First-principles data

Within r2SCAN+rVV10, NiHf$_{2}$Te$_{2}$ [P6$_{3}$/mmc] is found to have a magnetic moment of 0.16 μ_B/atom.
Ag$_{2}$ZnCl$_{6}$ [C2] was studied in r2SCAN+rVV10, where its magnetic moment equals 0.00 μ_B/atom.
HfF$_{4}$ [Cmcm] was studied in GGA-PBE, where its magnetic moment equals 0.00 μ_B/atom.
Within r²SCAN, La$_{3}$CdO [Pm$\bar{3}$m] is found to have a magnetic moment of 0.00 μ_B/atom.
ZrSiSb [Pnma] was studied in r²SCAN, where its magnetic moment equals 0.00 μ_B/atom.
LiLa2MnO6 [R-3] was studied in r2SCAN+U, where its magnetic moment equals 0.20 μ_B/atom.
Within r²SCAN, Sr$_{2}$(SO$_{4}$)F$_{2}$ [C2] is found to have a magnetic moment of 0.00 μ_B/atom.
A15 V3Ge [Pm-3n] (on the lattice of V3Si) was studied in GGA-PBEsol, where its magnetic moment equals 0.00 μ_B/atom.